Simulation summary

With r²SCAN, we obtain for tetragonal Ta$_7$Mo [#123] a unit cell volume of 141.4 Å³ and a number of atoms in the cell of 8.
With GFN1-xTB (tight binding), we obtain for cubic AlP a cell volume (8 atoms) of 172.0 Å³.
Calculations on orthorhombic BaTiO$_3$ with r²SCAN yield a volume of the conventional unit cell of 130.2 Å³ and a number of formula units Z of 2.
Calculations on rhombohedral BaSrRhPb [#160] with GGA-PBEsol yield a unit cell volume (hexagonal axes, 12 atoms) of 464.0 Å³.
Calculations on cubic spinel CdIn$_2$O$_4$ with r²SCAN yield a unit cell volume (Z = 8) of 779.0 Å³.
Calculations on monoclinic As$_2$O$_3$ [#7] with r2SCAN+rVV10 yield a unit cell volume (10 atoms) of 161.0 Å³.
Calculations on cubic TiNi$_2$Al [#225] with r²SCAN yield a unit-cell volume of 199.9 Å³ and a number of atoms in the cell of 16.
Calculations on trigonal LiSmCu$_2$P$_2$ [#164] with GGA-PBEsol yield a unit-cell volume (Z = 1) of 89.87 Å³.